First-principles data

KAu5 in P6/mmm, element: Au | PBEsol, harmonic | ω_upper/ω_lower for the first phonon band gap (PBEsol, 1 if none): 1 | PBEsol zero-point energy: 18.2 meV per atom | PBEsol vibrational entropy S_vib at 298 K: 279.0 J/(mol K) | mean vibration frequency ⟨ω⟩ of gold atoms with the PBEsol functional: 92 1/cm | gold mean force constant ⟨F⟩ calculated with PBEsol: 120 N/m | Au RMS thermal displacement per Cartesian direction at 0 K from PBEsol: 0.0341 angstrom